r²SCAN gives monoclinic Ag6Cl5F (C2/m) a unit cell volume of 482.4 Å³, a number of formula units Z of 2 and a volume per atom of 20.10 Å³.

r²SCAN+rVV10 gives orthorhombic Cs2AgSbTe4 (Fddd) a unit cell volume of 2529 Å³ and a number of formula units Z of 8.

PET-OMat-S (machine-learned potential) predicts that hcp Rh (P63/mmc) has a cell volume (2 atoms) of 28.26 Å³.

PET-MAD-S 1.6 (machine-learned potential) gives tetragonal TaNbSn (I4mm) a unit cell volume of 115.1 Å³, a number of atoms in the cell of 6 and a volume per atom of 19.19 Å³.

r²SCAN predicts that rhombohedral Rb2KCu3Bi2 (R-3m) has a cell volume (hexagonal axes, Z = 3) of 761.6 Å³.

r²SCAN gives monoclinic AgCuSe3 (C2/c) a cell volume (Z = 8) of 905.6 Å³ and a volume per atom of 22.64 Å³.

r²SCAN gives triclinic Pb(AsF6)F (P-1) a unit cell volume of 237.6 Å³, a number of atoms in the cell of 18 and a volume per atom of 13.20 Å³.

PET-OMat-S (machine-learned potential) predicts that tetragonal LaAgV2O6 (P4/mmm) has a unit cell volume of 117.8 Å³, a number of atoms in the cell of 10 and a volume per atom of 11.78 Å³.

PET-MAD-S 1.6+D3(BJ) (machine-learned potential) gives monoclinic YScGaN3 (Cm) a unit-cell volume of 284.3 Å³, a number of formula units Z of 4 and a volume per atom of 11.85 Å³.

CHGNet 0.3.0+D3(BJ) (machine-learned potential) predicts that 1T-SnSe2 (P-3m1) has a volume of the conventional unit cell of 73.74 Å³ and a number of atoms in the cell of 3.

r²SCAN+D3(BJ)-ATM gives tetragonal Rh2AgGa2 (P4/mbm) a volume of the conventional unit cell (10 atoms) of 146.4 Å³.

r²SCAN+U gives orthorhombic Li2FeO3 (Immm) a unit cell volume of 100.1 Å³, a number of atoms in the cell of 12 and a volume per atom of 8.340 Å³.